Formula & Symmetry & System & Functional & Remark & Formation energy from the elements [eV atom⁻¹] & expt. \\
\hline
TbIr3B2 & P6/mmm & - & DFT-r2SCAN & - & -0.77 & - \\
GeS2 & Cc & - & r2SCAN+rVV10 & - & -0.20 & GeS2 (phase not stated): formation enthalpy -125.4 kJ/mol, or -0.4332 eV/atom (298 K) \\
MgZnHg2O4 & P-1 & - & DFT-PBEsol & - & -1.19 & - \\
MgNbO3 & R3c & - & DFT-HSE06 & - & -2.63 & - \\
KAlSeS & P-1 & P-1 order with 43% unlike pairs & DFT-r2SCAN & - & -1.41 & - \\
RaTe2 & C2/c & - & r2SCAN+rVV10 & - & -1.33 & - \\
Hf2TaW6 & C2/m & - & r2SCAN-L & doubtful: it includes the strain energy of another functional's geometry & 0.03 & - \\
SrAg4Sb2 & R-3m & - & r2SCAN+rVV10 & - & -0.36 & - \\
TeS2 & P21/c & ISPIN = 1 & r2SCAN+rVV10 & - & 0.06 & - \\
NiPt12In3 & P4/mmm & - & DFT-r2SCAN & - & -0.33 & - \\
InGa2B2Bi5 & R3m & - & DFT-r2SCAN & - & 0.44 & - \\
Mg6Se5S & C2/m & - & DFT-r2SCAN & - & -1.49 & - \\
Mg2PdNi & P4/mmm & - & DFT-r2SCAN & - & -0.39 & - \\
Ca4PtIn & C2/c & - & DFT-r2SCAN & - & -0.60 & - \\
RbPuSnTe3 & P21/m & - & r2SCAN+rVV10 & - & -1.04 & - \\
Ag2HgSiTe4 & I-4 & - & HSEsol & - & -0.18 & - \\
Sr2Ag3InSn4 & P-4m2 & - & DFT-r2SCAN & - & -0.40 & - \\
Ba5Au2O8 & I4/mmm & - & r2SCAN+rVV10 & - & -2.19 & - \\
AgCuHgGeTe4 & I-4 & - & DFT-r2SCAN & - & -0.14 & - \\
La2P3N7 & C2/c & - & DFT-r2SCAN & - & -1.26 & - \\
NiSi(BO3)2 & R-3 & - & r2SCAN+U & - & -2.47 & - \\
HfCl2 & P21/m & - & r2SCAN+rVV10 & - & -1.82 & - \\
SnCd3SeTe3 & R3m & - & PET-OMAD-S (machine-learned potential) & - & -0.31 & - \\
RbY(SeO3)2 & Pnma & - & DFT-r2SCAN & - & -1.94 & - \\